Computed values

formula; space group; functional; result
Al₂Hf; Cmmm; BLYP; "unit cell volume 222.4 Å³; number of atoms in the cell 12"
GaNi₄Si₇; P-43m; DFT-PBEsol; unit cell volume (12 atoms) 157.3 Å³